Computed values

Crystal & Symmetry & System & Functional & Longitudinal (P-wave) modulus fed into AMSET [GPa] \\
\hline
CuAgB$_{2}$Se$_{4}$ & I$\bar{4}$ & temperature: 900, bands: hse06, carriers: electrons, doping: 19 & strained cells' stresses (r2SCAN) & 134 \\